Cr2AlC MAX phase, Ru in dilute solid solution by r²SCAN (remark: it replaces Cr) => enthalpy of dissolution per solute atom at saturation 1.58 eV, misfit volume ΔV 2.1 Å³ per solute atom, magnetic moment m of the solute 0.2 μ_B